DFT results

## HgCdO₂ [R-3m], Er_{Hg} defect
r2SCAN with HSE06 band edges results
zero phonon line (hole capture at charge 0): 1.09 eV
relaxation energy (hole capture at charge 0): 0.12 eV
mean phonon energy (hole capture at charge 0): 47 meV
classical barrier to nonradiative capture (hole capture at charge 0): 1.97 eV
emission peak if radiative (hole capture at charge 0): 0.97 eV
emission width at 300 K (hole capture at charge 0): 0.21 eV

## Ce₄O₄Se₃ [Amm2]
r²SCAN results
net magnetic moment: 0.36 μB/atom